crystal	symmetry	functional	result
FeInSi2	Cmcm	DFT (PBEsol)	cell volume V (Z = 4) 233.3 Å³
CdI2-type MnI2	-	HSE06 hybrid DFT	volume of the conventional unit cell 114.2 Å³; number of atoms in the cell 3; volume per atom 38.06 Å³
MgZn5S6	P3m1	r2SCAN meta-GGA	unit cell volume 241.0 Å³; number of formula units Z 1; volume per atom 20.09 Å³
wurtzite ZnO	P63mc	DFT-LDA	unit cell volume (Z = 2) 44.92 Å³; volume per atom 11.23 Å³